AlSc<sub>2</sub>YN<sub>4</sub> in R-3m, rhombohedral by DFT (r2SCAN) => unit-cell volume (hexagonal axes) 274.4 Å³, number of atoms in the cell 24
Ta<sub>2</sub>Pb<sub>2</sub>BaO<sub>8</sub> in R3m, rhombohedral by OFR2 => conventional cell volume (hexagonal axes, Z = 3) 650.2 Å³
CrF<sub>2</sub> in P2<sub>1</sub>/c, monoclinic by r2SCAN+rVV10 => unit cell volume (6 atoms) 76.72 Å³, volume per atom 12.79 Å³
W<sub>2</sub>TeO<sub>9</sub> in Cmmm, orthorhombic by PET-MAD-S 1.6 (machine-learned potential) => cell volume V 354.9 Å³, number of atoms in the cell 24, volume per atom 14.79 Å³
Al<sub>7</sub>P<sub>2</sub>As<sub>3</sub>Sb<sub>2</sub> in R3m, rhombohedral by PET-OMAD-S+D3(BJ) (machine-learned potential) => unit cell volume (hexagonal axes, Z = 3) 969.3 Å³
SbOCl in P4/nmm, tetragonal by HSE06+D3 => conventional cell volume (6 atoms) 107.8 Å³
Sr<sub>16</sub>Ge<sub>7</sub>O<sub>32</sub>C in P1, triclinic by r2SCANh => unit cell volume 811.4 Å³, number of atoms in the cell 56, volume per atom 14.49 Å³
SbH in P21/m by HSE06+D3(BJ) => unit cell volume 74.08 Å³, number of atoms in the cell 4
AuAsS4 in P-1 by r2SCAN+rVV10 => conventional cell volume 316.6 Å³, number of atoms in the cell 12
IrNd<sub>2</sub> in Pnma, orthorhombic by DFT (r2SCAN) => conventional cell volume (Z = 4) 319.8 Å³, volume per atom 26.65 Å³
Li2GaInO4 in C2/m by DFT-PBEsol => cell volume (16 atoms) 159.0 Å³
Cu<sub>2</sub>ScInO<sub>2</sub>Te<sub>2</sub> in P4mm, tetragonal by PET-OMat-S (machine-learned potential) => unit cell volume 147.6 Å³, number of formula units Z 1